When LiEuBS3 [#62] is calculated with DFT-r2SCAN, the average volume of lithium atoms by Bader partitioning is 3.6 Å3, the average volume of europium atoms by Bader partitioning is 19.5 Å3, the average volume of boron atoms by Bader partitioning is 4.5 Å3 and the average volume of sulfur atoms by Bader partitioning is 29.4 Å3.
When Ti2V3Co [#166] is calculated with DFT-r2SCAN, the average volume of titanium atoms by Bader partitioning is 11.3 Å3, the average volume of vanadium atoms by Bader partitioning is 14.4 Å3 and the average volume of cobalt atoms by Bader partitioning is 18.3 Å3.
When BaAcAlS4 [#11] is calculated with r2SCAN+rVV10, the average volume of barium atoms by Bader partitioning is 27.1 Å3, the average volume of aluminum atoms by Bader partitioning is 4.8 Å3, the average volume of actinium atoms by Bader partitioning is 24.1 Å3 and the average volume of sulfur atoms by Bader partitioning is 32.3 Å3.
When Pd2Pt5Al [#55] is calculated with DFT-r2SCAN, the average volume of palladium atoms by Bader partitioning is 14.5 Å3, the average volume of platinum atoms by Bader partitioning is 17.0 Å3 and the average volume of aluminum atoms by Bader partitioning is 5.3 Å3.
When La4SbS3 [Pmmm] is calculated with r2SCAN+rVV10, the average volume of lanthanum atoms by Bader partitioning is 23.3 Å3, the average volume of antimony atoms by Bader partitioning is 39.6 Å3 and the average volume of sulfur atoms by Bader partitioning is 29.7 Å3.
When Cu4HgF12 [#71] is calculated with DFT-r2SCAN, the average volume of copper atoms by Bader partitioning is 7.6 Å3, the average volume of mercury atoms by Bader partitioning is 15.8 Å3 and the average volume of fluorine atoms by Bader partitioning is 13.5 Å3.
We ran DFT-r2SCAN on TiV2Fe3 [#123] and found that its average volume of titanium atoms by Bader partitioning is 10.2 Å3, its average volume of vanadium atoms by Bader partitioning is 10.8 Å3 and its average volume of iron atoms by Bader partitioning is 15.4 Å3.
When LaMgAg2 [#166] is calculated with DFT-r2SCAN, the average volume of lanthanum atoms by Bader partitioning is 24.3 Å3, the average volume of magnesium atoms by Bader partitioning is 9.1 Å3 and the average volume of silver atoms by Bader partitioning is 31.5 Å3.